Crystal & Space group & Method & Theoretical absorption onset relative to the band gap [eV] & Photon energy hν at the 10 per micron onset of direct absorption [eV] & Absorption coefficient at 589 nm from direct transitions [per μm] & η$_{max}$ of an ideal 0.5 μm thick solar cell (direct transitions only) [%] \\
\hline
rhombohedral RbAgPb$_{2}$Br$_{6}$ & R3 & r2SCAN shifted to the HSE06 gap + spin-orbit coupling & 0.07 & 2.92 & 0.00 & 13.1 \\
Cr2S3 & P-1 & r2SCAN shifted to the HSE06 gap & 0.27 & 1.88 & 17 & 22.8 \\
monoclinic AuAsSe & P2$_{1}$/c & r2SCAN+rVV10 shifted to the HSE06 gap & 0.67 & 1.45 & 57 & 5.8 \\
needle-like strontium hafnium selenide & Pnma & r2SCAN+rVV10 shifted to the HSE06 gap & 0.93 & 2.84 & 2.3 & 13.8 \\
Cs2TaI5Cl & I4mm & r2SCAN+rVV10 shifted to the HSE06 gap & 1.16 & 2.50 & 0.085 & 8.8 \\
Ra2FeNpO6 & I4/mmm & r2SCAN+U shifted to the HSE06 gap & 0.65 & 3.57 & 0.00 & 7.7 \\
trigonal KNaTaCl$_{6}$ & P$\bar{3}$1c & r2SCAN+rVV10 shifted to the HSE06 gap & 0.14 & 5.08 & 0.00 & 9.4 \\
Ag2CuBr2Cl & Cmc21 & r2SCAN+rVV10 shifted to the HSE06 gap & 0.20 & 3.92 & 2.6 & 19.3 \\
Ge3AsP2 & C2/m & r2SCAN+rVV10 shifted to the HSE06 gap & 0.46 & 2.39 & 7.5 & 22.0 \\
tetragonal ZnFeSnO$_{4}$ & P4$_{1}$22 & r2SCAN+U shifted to the HSE06 gap & 1.80 & 3.93 & 0.17 & 5.7 \\
orthorhombic Cs$_{2}$SnAs$_{2}$ & Ibam & r2SCAN+rVV10 shifted to the HSE06 gap & 0.42 & 2.27 & 1.1 & 16.1 \\
trigonal NaTlPuBr$_{6}$ & P$\bar{3}$1c & r2SCAN+rVV10 shifted to the HSE06 gap & 0.19 & 2.82 & 5.0 & 26.0 \\
USr2RbSe5 & Immm & r2SCAN+rVV10 shifted to the HSE06 gap & 0.10 & 2.19 & 5.3 & 26.5 \\
ULa3Rb3Se8 & R-3m & r2SCAN+rVV10 shifted to the HSE06 gap & 0.16 & 4.01 & 0.00 & 2.5 \\
monoclinic Ag$_{6}$ClF$_{5}$ & C2/m & r2SCAN shifted to the HSE06 gap & 1.42 & 3.36 & 0.46 & 10.6 \\
triclinic Sr$_{2}$TiTaO$_{6}$ & P$\bar{1}$ & r2SCAN+U shifted to the HSE06 gap & 0.45 & 2.78 & 3.0 & 17.9 \\
TiLiRb2Br6 & C2/m & r2SCAN+U+rVV10 shifted to the HSE06 gap & 0.27 & 3.89 & 0.00 & 4.5 \\
monoclinic LiCa$_{2}$ScSe$_{4}$ & P2/m & r2SCAN shifted to the HSE06 gap & 1.25 & 3.22 & 0.30 & 9.7 \\
orthorhombic Tl$_{2}$MgTe$_{2}$ & Ibam & r2SCAN+rVV10 shifted to the HSE06 gap & 0.09 & 2.25 & 7.5 & 24.8 \\
rhombohedral Pb$_{4}$SeS$_{3}$ & R$\bar{3}$m & r2SCAN+rVV10 shifted to the HSE06 gap & 0.16 & 1.93 & 14 & 22.4 \\
CsAsSe3 & P21 & r2SCAN+rVV10 shifted to the HSE06 gap & 0.02 & 2.39 & 1.3 & 20.4 \\
trigonal K$_{3}$ScPu$_{2}$O$_{9}$ & P$\bar{3}$m1 & r2SCAN shifted to the HSE06 gap & 0.09 & 3.39 & 0.00 & 11.6 \\
monoclinic Cs$_{4}$RuO$_{4}$ & C2/m & r2SCAN+rVV10 shifted to the HSE06 gap & 0.09 & 2.81 & 1.2 & 8.2 \\
monoclinic ZrSe$_{2}$S & P2$_{1}$/m & r2SCAN+rVV10 shifted to the HSE06 gap & 0.38 & 2.52 & 5.0 & 21.2 \\